| Compound | Space group | System | Theory | Remark | Result |
|---|---|---|---|---|---|
| Ag$_{2}$GeS$_{3}$ | Cmc2$_{1}$ | - | r2SCAN meta-GGA | signs depend on the cell's orientation | Pockels coefficient r$_{51}$ 4.87 pm/V; Pockels coefficient r$_{33}$ -4.47 pm/V; Pockels coefficient r$_{13}$ 4.09 pm/V; Pockels coefficient r$_{23}$ 3.65 pm/V; Pockels coefficient r$_{42}$ 3.02 pm/V |
| hexagonal Gd2O3 | P-3m1 | (10-11) surface, ending in half a plane of O over Gd | r2SCAN meta-GGA | - | surface formation energy 1.25 J/m2 |
| Pt$_{3}$In/AlP (001) Schottky contact | - | - | r2SCAN with HSE06 band edges | this method failed its lab check | φ$_{Bn}$ 0.72 eV; φ$_{Bp}$ 1.54 eV |
| MoCaLi$_{2}$F$_{8}$ | I$\bar{4}$ | - | r2SCAN+U | - | volume per atom 11.1 Å³ per atom |
| LiCa$_{2}$C$_{3}$H | P4/mbm | C vacancy, site 2d at 0 0.5 0 | r2SCAN with HSE06 band edges | - | charge-state transition level (2-/-) referenced to the VBM 1.79 eV; charge-state transition level (2-/-) under the CBM 0.21 eV |
| tetragonal NbAs (001)/SiO$_{2}$ (001) [I$\bar{4}$2d] stack | - | - | r2SCAN+rVV10 | - | shortest interatomic distance across the interface 2.17 Å |
| PtLa | P6$_{3}$/mmc | - | DFT (PBEsol) | - | bulk modulus B$_{0}$ 93 GPa |
| Cu$_{15}$Mg$_{2}$Y$_{2}$ | R$\bar{3}$m | - | r2SCAN meta-GGA | - | volume-specific absorption cross-section σ$_{abs}$/V of a small sphere in H₂O (400–700 nm) 24 μm²/μm³; volume-specific absorption cross-section σ$_{abs}$/V of a small sphere in H₂O (700–1350 nm) 2.5 μm²/μm³ |